Computed values

According to r²SCAN, hexagonal LaErNi₄Ga₂ in P6̄m2 has a unit cell volume (8 atoms) of 136.5 Å³.

According to r²SCAN, LiBSe2 in I-42d has a unit cell volume of 284.4 Å³ and a number of atoms in the cell of 16.

At the r²SCAN level, monoclinic Sc₂MoAl₂Ga in C2/m shows a unit cell volume (12 atoms) of 213.7 Å³ and a volume per atom of 17.81 Å³.

According to r²SCAN, orthorhombic LuTaN₂O in Pmc2₁ has a unit cell volume (10 atoms) of 124.0 Å³.

According to GGA-PBEsol, orthorhombic Ca₃ZnF₈ in Cmmm has a unit cell volume (Z = 2) of 351.1 Å³ and a volume per atom of 14.63 Å³.

At the GGA-PBEsol level, cubic ordered YSb₀.₇₅As₀.₂₅ in Pm3̄m shows a unit cell volume of 219.4 Å³ and a number of atoms in the cell of 8.

At the SevenNet-0 (machine-learned potential) level, SrCaCl4 in Cmmm shows a unit cell volume of 382.2 Å³ and a number of formula units Z of 2.

According to mBEEF, orthorhombic BeCd₃SeTe₃ in Amm2 has a unit cell volume of 485.0 Å³, a number of formula units Z of 2 and a volume per atom of 30.31 Å³.

According to SevenNet-0 (machine-learned potential), monoclinic K₂AuCoO₄ in Pm has a unit cell volume (8 atoms) of 156.2 Å³.

According to r²SCAN+U, Ba2Fe3HP6O22 in P-1 has a unit cell volume of 435.5 Å³ and a number of atoms in the cell of 34.

According to GGA-PBEsol, tetragonal Y₄CGa₂ in I4/mmm has a unit cell volume of 326.4 Å³, a number of formula units Z of 2 and a volume per atom of 23.32 Å³.

According to r²SCAN, orthorhombic CuFeS₂ (copper iron sulfide) in Pmc2₁ has a unit cell volume (Z = 2) of 144.2 Å³ and a volume per atom of 18.03 Å³.

According to PBEsol+D3, monoclinic In₃Ga₂PAs₄ in Cm has a unit cell volume of 507.9 Å³ and a number of formula units Z of 2.

At the GGA-PBE level, NiPt in R-3m shows a unit cell volume (hexagonal axes, Z = 3) of 81.39 Å³.

According to SevenNet-0+D3(BJ) (machine-learned potential), trigonal BiInGa₂O₆ in P3̄m1 has a unit cell volume of 126.2 Å³ and a number of atoms in the cell of 10.

At the GGA-PBE level, tetragonal LuOI (lutetium oxyiodide) in P4/nmm shows a unit cell volume (Z = 2) of 155.7 Å³.

According to r²SCAN, tetragonal FeCo₄Al₃ in P4/mmm has a unit cell volume (Z = 1) of 91.12 Å³.

At the r²SCAN level, cubic VRu₃ in Pm3̄m shows a unit cell volume of 53.82 Å³, a number of formula units Z of 1 and a volume per atom of 13.46 Å³.

According to r²SCAN, Sc2Zn3Si in Pmc21 has a unit cell volume of 202.1 Å³ and a number of atoms in the cell of 12.

According to r²SCAN+rVV10, trigonal Ta₃NbW₂C₃ in P3m1 has a unit cell volume (9 atoms) of 120.2 Å³ and a volume per atom of 13.35 Å³.

At the GGA-PBE level, MgZnO2 in Pmm2 shows a unit cell volume of 148.8 Å³, a number of formula units Z of 3 and a volume per atom of 12.40 Å³.

At the r²SCAN level, monoclinic LaNi₈P₂ in C2/m shows a unit cell volume (22 atoms) of 274.8 Å³ and a volume per atom of 12.49 Å³.

According to GGA-PBEsol, orthorhombic Ru₂GeSi in Pmn2₁ has a unit cell volume of 111.0 Å³, a number of formula units Z of 2 and a volume per atom of 13.88 Å³.

According to SevenNet-0 (machine-learned potential), tetragonal Bi₂Se₂Te in I4/mmm (remark: doubtful: it relaxed to a cell whose proportions differ from the given one's by over 8%) has a unit cell volume of 296.6 Å³, a number of formula units Z of 2 and a volume per atom of 29.66 Å³.